DFT results

Q: What does DFT (r2SCAN) give for orthorhombic La2CuO4?
A: The total magnetic moment per formula unit is 0.00 μB.

Task: estimate the r2SCAN+rVV10 result for PoSe2 in Pnnm, orthorhombic.
Answer: magnetic moment 0.00 μB/formula unit

Task: estimate the r2SCAN+rVV10 result for TlFe3Te3 in P6_3/m, hexagonal.
Answer: magnetic moment per formula unit 5.50 μB

Q: What does r2SCAN+rVV10 give for KBaHgSbO6 in I-4m2, tetragonal?
A: The magnetic moment is 0.00 μB per formula unit.